formula  symmetry  case  method  result
MnV5I12  C2/m  -  r2SCAN+U+rVV10  average QTAIM atomic volume of Mn 13.5 Å^3; average QTAIM atomic volume of V 13.3 Å^3; average QTAIM atomic volume of I 42.6 Å^3
monoclinic CaLaRhGe₂  C2/m  -  r2SCAN meta-GGA  dNN(Ge–Ge) 2.49 Å; shortest Rh–Ge distance 2.49 Å; shortest La–Rh distance 2.99 Å; shortest Ca–Ge distance 3.11 Å
monoclinic NaSr₄Sb₃O₁₂  P2₁/c  600 K  r2SCAN meta-GGA  median free path of the heat carriers 10 nm; median group velocity vg of the heat carriers 2.9 km s⁻¹; median lifetime of heat-carrying phonons 2.6 ps
cubic Zn₆HfO₈  Fm3̄m  -  SevenNet-l3i5 (machine-learned potential)  formation enthalpy -1.65 eV/atom
tetragonal HfZrMoPt  P4mm  -  r2SCAN meta-GGA  Hf 5d PDOS per atom integrated over occupied states 2.9; DOS-weighted average of E − EF over occupied Hf 5d states -2.39 eV; Zr 4d PDOS per atom integrated over occupied states 3.0; DOS-weighted average of E − EF over occupied Zr 4d states -2.23 eV; Mo 4d PDOS per atom integrated over occupied states 5.4; DOS-weighted average of E − EF over occupied Mo 4d states -1.56 eV
Pm2MgTiO6  P21/c  -  r2SCAN meta-GGA  shortest Ti–O distance 1.95 Å; shortest Mg–O distance 2.06 Å; shortest Pm–O distance 2.33 Å
tetragonal TaAg  P4/nmm  -  BLYP  computed energy gap 0.00 eV
rhombohedral LuMoN₂  R3̄m  -  GGA-PBEsol  density of states within about 0.2 eV of the Fermi energy 0.380 states/eV per atom; average electron speed at the Fermi level 4.647 10⁵ m/s
monoclinic Pb₂(CN₂)Br₂  C2/m  -  r2SCAN shifted to the HSE06 gap+SOC  long-wavelength index of refraction 2.39; electronic dielectric constant 5.72; index of refraction n for 589 nm light 2.57; static electronic birefringence 0.521; 589 nm birefringence 0.645; Abbe value 9.2
orthorhombic BaZnPtTe₃  Cmc2₁  -  PET-MAD, harmonic, on a structure that the potential relaxed and DFT didn't  frequency of the softest zone-centre optic mode with a machine-learning interatomic potential (negative when imaginary) 29 cm⁻¹; highest Γ-point phonon frequency without LO-TO splitting (machine-learning potential) 187 cm⁻¹; minimum phonon frequency over cell-doubling q-points with a machine-learned interatomic potential (negative values denote imaginary frequencies) 21 cm⁻¹; most negative phonon frequency (MLIP, 0 if no imaginary modes) 0 cm⁻¹; maximum phonon frequency (machine-learning potential) 193 cm⁻¹; average phonon frequency from a machine-learning interatomic potential 109 cm⁻¹
tetragonal zircon BiVO₄  -  valence-band holes  HSE06+SOC  Seebeck coefficient S at T = 900 K and doping concentration 1e+18 cm⁻³ 707 μV/K; Seebeck coefficient S at T = 900 K and doping concentration 1e+19 cm⁻³ 509 μV/K; Seebeck coefficient S at T = 900 K and doping concentration 1e+20 cm⁻³ 314 μV/K; Seebeck coefficient S at T = 900 K and doping concentration 1e+21 cm⁻³ 139 μV/K
monoclinic Rb₂NpCl₄F₂  C2/m  -  r2SCAN+rVV10  conduction-band effective mass 12.00 m0